| Compound | Symmetry | System | Functional | Remark | Efficiency of one zone of a flat lens at a wavelength of 365 nm [%] | n<sub>film</sub>(365 nm) | Film extinction coefficient at 365 nm |
|---|---|---|---|---|---|---|---|
| GaIn<sub>3</sub>O<sub>6</sub> | Ia-3, cubic | gap: HSE06, wavelength: 365, pitch: 164, height: 292 | an index that was given by hand | with an index that was given by hand | 62 | 2.15 | 0.02 |